First-principles data

Formula & Space group & Case & Method & Remark & Result & observed \\
\hline
Ir3Ge7-type Mo3Sb7 & - & - & r²SCAN & - & lattice constant a 9.626 Å & a = 9.591 Å (Ir3Ge7 type) \\
Sc2C & P-3m1, No. 164 & - & r²SCAN & - & largest atomic moment 0.10 μB; magnetisation 0.00 T; size of the spin polarisation at Fermi level 0.00 %; lead of parallel spins over the best other order -26 meV per magnetic atom & - \\
Au5HgSi & P4/mmm & - & r²SCAN & - & volume 18 Å³ per atom & - \\
GaAlSc6N2 & Fm-3m, No. 225 & - & GGA-PBEsol & - & lowest optical phonon at the zone centre (negative if imaginary) 105.9 cm⁻¹ & - \\
Ba2P2S6 & P21/c, No. 14 & F_S, Wyck. 4e, frac. coords [0.14, 0.21, 0.96] & r²SCAN+rVV10 with HSE06 band edges & further charges may be stable & transition level above valence band (+1/-1) 2.11 eV; transition level below conduction band (+1/-1) 2.19 eV & - \\
Zr8TeSe2S & Cm, No. 8 & 1/1 superlattice & HSE & - & density of states within about 0.4 eV of the Fermi level 0.398 states/eV per atom & - \\
BeZnSe2 & Pmn21, No. 31 & - & r²SCAN & - & mean Bader charge (Zn) 0.82 e; mean Bader charge (Be) 1.64 e; mean Bader charge (Se) -1.23 e & - \\
BaSrSn3 & Cmcm & - & r²SCAN & - & colour CIELAB (L*) 70; colour CIELAB (a*) 4; colour CIELAB (b*) -6; colour CIELAB (C*) 7 & - \\
LuS(100) with a MoSi2(110) overlayer & - & - & r²SCAN+rVV10 & - & work of separation 2.00 J/m²; shortest distance across 2.66 Å; contact potential 1.73 eV & - \\
Ga2Zn3CdAg2S8 & P1, No. 1 & 300 K & r²SCAN & - & lattice thermal conductivity 3.1 W/(m K); isotopically pure lattice thermal conductivity 3.1 W/(m K); lattice thermal conductivity in 100 nm grains 1.5 W/(m K); lattice thermal diffusivity 1.7 mm²/s; isochoric heat capacity 1.78 MJ/(m³ K); heat capacity weighted anharmonic linewidth percent of frequency 1.9 & - \\
AlIn4P4Sb & Imm2, No. 44 & - & GGA-PBEsol & - & lowest optical phonon at the zone centre (negative if imaginary) 34.91 cm⁻¹; mean lattice thermal conductivity at 300 K 10.73 W/(m K); mean lattice thermal conductivity at 300 K with a single isotope of each element 10.77 W/(m K) & - \\
Ce3Si2S8Cl & C2/c, No. 15 & - & HSE & - & calculated least direct gap 3.76 eV & band gap = 2.77 eV (monoclinic) \\
Au2O3 & Fdd2 & - & r²SCAN & - & largest Pockels coefficient 1.09 pm/V; largest n3r 22.8 pm/V; largest n3r over the permittivity along the field 3.72 pm/V & - \\
LiTa4N3 & R-3m & - & r²SCAN & - & net magnetic moment 0.0 μB per atom & - \\
RbYMgTe3 & Cmcm & - & r²SCAN+rVV10 shifted to the HSE06 gap & - & refractive index at 589 nm (along a) 2.77; refractive index at 589 nm (along b) 2.53; refractive index at 589 nm (along c) 2.69 & - \\
GaAgTi & P63/mmc, No. 194 & +1.5% (0001) biaxial strain & PBEsol+DMFT & - & largest lasting moment of a d shell in the paramagnet 0.398 μB; largest instantaneous moment of a d shell 1.714 μB; mass enhancement of the quasiparticles 1.331 & - \\